Calculated properties

1. AlBSb2 [R3m]: r²SCAN+D3(BJ) cell volume V (hexagonal axes, 12 atoms) 281.8 Å³, volume per atom 23.48 Å³
2. BiTi₆S₁₃Cl [P3]: HSE06+D3 unit cell volume (Z = 1) 403.8 Å³
3. NbMoSe₃Te [P3m1]: optB88-vdW conventional cell volume 140.3 Å³, number of atoms in the cell 6, volume per atom 23.38 Å³
4. Zn₂SnSeS₃ [Cm]: DFT-PBEsol cell volume (14 atoms) 316.5 Å³
5. intermetallic TaW₂Mo [P4mm]: PET-OMat-S (machine-learned potential) volume of the unit cell 66.02 Å³, number of atoms in the cell 4
6. IrSBr [Pmmn]: r²SCAN+D3(BJ) cell volume V (Z = 2) 131.9 Å³
7. ordered Mg₀.₇₅Zn₀.₂₅O [Cmmm]: MACE-MPA-0 (machine-learned potential) unit cell volume (16 atoms) 156.1 Å³
8. Ba2BiInSe5 [Cmc21]: r²SCAN+rVV10 volume of the unit cell (36 atoms) 1096 Å³, volume per atom 30.45 Å³
9. rubidium azide [R3̄m]: DFT (LDA) cell volume (hexagonal axes, Z = 3) 251.9 Å³
10. CSi₇ [Cm]: PET-OMat-S (machine-learned potential) volume of the conventional unit cell 279.8 Å³, number of atoms in the cell 16
11. PdPtI4 [P-1]: optB86b-vdW unit-cell volume (12 atoms) 387.1 Å³
12. ordered Al₀.₃₇₅In₀.₆₂₅ [Amm2]: mBEEF unit-cell volume 356.7 Å³, number of atoms in the cell 16